formula & symmetry & functional & T_c assuming an effective Coulomb repulsion μ* of 0.10 [K] & T_c assuming an effective Coulomb repulsion μ* of 0.16 [K] \\
\hline
ScAu3 & #59 & PBEsol+SOC & 0.00 & 0.00 \\